DFT results

crystal & space group & system & method & atomic volume [Å3/atom] \\
\hline
rhombohedral ZrTi$_2$B$_6$ & R$\bar{3}$m & - & PBE & 9.2 \\
trigonal Fr$_2$HfCl$_6$ & P$\bar{3}$1m & - & HSEsol & 38.5 \\
InAlP2 & P3m1 & -0.8% biaxial strain in the (0001) plane & GFN1-xTB (tight binding) & 23.5 \\
hexagonal LuZnGa & P6$_3$mc & - & r2SCAN & 18.7 \\